| formula | space group | method | result | experimental value |
|---|---|---|---|---|
| BN | F-43m | the RPA on formation and cohesion (on PBEsol's orbitals) | RPA-calculated E_form -1.28 eV per atom; RPA cohesive energy 6.43 eV per atom | formation enthalpy = -266.1 kJ/mol (cubic (c-BN), 298 K), cohesive energy = 6.5 eV per atom (cubic, corrected for zero-point energy) |
| Li3Ni2GaGe2 | R3m, no. 160 | the RPA on formation and cohesion (on PBEsol's orbitals) | RPA-calculated E_form -0.35 eV per atom | - |